Computed values

At the DFT (PBE) level, TiO2(B) shows a cell volume V of 292.8 Å³ and a number of atoms in the cell of 24.
At the TM level, CaZn5Te6 (P-31m) shows a unit cell volume (12 atoms) of 290.6 Å³ and a volume per atom of 24.22 Å³.
At the DFT (PBEsol) level, Pd2Fe2Co3 (R3m) shows a unit-cell volume (hexagonal axes, 21 atoms) of 253.6 Å³.
At the r2SCAN meta-GGA level, KTl (Pm-3m) shows a cell volume V of 74.50 Å³, a number of formula units Z of 1 and a volume per atom of 37.25 Å³.
According to r2SCAN+D4, CuNF (R-3m) has a conventional cell volume (hexagonal axes, Z = 6) of 250.7 Å³.
According to DFT (PBEsol), Cd2SeTe (P3m1) has a conventional cell volume of 124.7 Å³ and a number of formula units Z of 1.
At the DFT-LDA level, In3Sb2As (C222) shows a unit cell volume of 764.6 Å³ and a number of atoms in the cell of 24.
At the WC level, AgS4Cl (I41/amd) (remark: doubtful: the cell's symmetry or starting geometry may have kept it from a lower structure) shows a cell volume V (24 atoms) of 581.2 Å³ and a volume per atom of 24.22 Å³.
At the r2SCAN+rVV10 level, ordered SrTe0.5Se2.5 (P21212) shows a volume of the conventional unit cell (32 atoms) of 866.6 Å³.
At the HSE06 hybrid DFT level, Ba2Ir2Al7Cd (P2/m) shows a unit cell volume of 265.2 Å³ and a number of atoms in the cell of 12.
At the r2SCAN+rVV10 level, ScSb3S6 (Pbam) shows a volume of the conventional unit cell of 938.8 Å³ and a number of atoms in the cell of 40.
At the DFT (PBEsol) level, TeO2 (Fdd2) shows a unit-cell volume (Z = 8) of 373.4 Å³.
According to r2SCAN+rVV10, cubic Cs2TlAgCl6 has a unit cell volume of 1162 Å³ and a number of formula units Z of 4.
According to r2SCAN meta-GGA, Tm4NiTl (F-43m) has a unit cell volume of 2363 Å³ and a number of formula units Z of 16.
At the CHGNet 0.3.0 (machine-learned potential) level, Ba3Ru2O8 (R-3m) shows a unit cell volume (hexagonal axes, Z = 3) of 687.2 Å³ and a volume per atom of 17.62 Å³.
At the r2SCAN+rVV10 level, Cs3NbTeS3 (Pm) shows a cell volume of 1220 Å³ and a number of atoms in the cell of 32.